Computed values

Compound  Symmetry  System  Theory  Long-wave refractive index by independent particles  Long-wave birefringence by independent particles
AuSiP  R3m  gap: own, wavelength: 589, thickness: 500  r²SCAN with independent particles and r²SCAN+rVV10's gap, at long wavelengths  3.60  0.064
Cs6Cd6Te11  P1  gap: HSE06, wavelength: 589, thickness: 500  r²SCAN+rVV10 with independent particles and HSE06's gap, at long wavelengths  2.40  0.243